cubic MgZrF$_6$ by HSE06+BSE -> exciton binding energy (lowest direct state) 3.649 eV, lowest dipole-allowed exciton energy 6.614 eV, real part of the complex refractive index at 589 nm with excitonic effects 1.462